When monoclinic NiPt2Au9 (C2/m, #12) is calculated with EAM (force field), the unit cell volume (Z = 2) is 387.4 Å³.

When Sc2SnSe4 (C2/m) is calculated with r²SCAN+SOC, the unit-cell volume (Z = 2) is 371.7 Å³.

We ran r2SCAN on tetragonal NiZnAl4 (I41/amd, #141) and found that its cell volume (Z = 4) is 384.2 Å³.

When orthorhombic Pm3FeO6 (Cmc21, #36) is calculated with r²SCAN+U, the volume of the conventional unit cell (Z = 4) is 586.0 Å³ and the volume per atom is 14.65 Å³.